DFT results

Formula; Symmetry; Theory; Remark; Result
Sn5Se4; P21/c; PBEsol; -; lowest optical phonon frequency at Γ (imaginary shown as negative) 21.45 cm-1
InTiIrO6; P42nm; r2SCAN; -; computed electronic band gap 0.4 eV
Ni(HSeO3)2·4H2O; C2/c; r2SCAN+U+rVV10; elastically unstable; 46 component of the elastic stiffness tensor in Voigt notation 5.4 GPa
TiWMn2; P4/mmm; r2SCAN; -; "density of states at the Fermi level with spin-orbit coupling 0.23 per eV per atom; atomisation energy per atom including spin-orbit effects 4.74 eV atom⁻¹"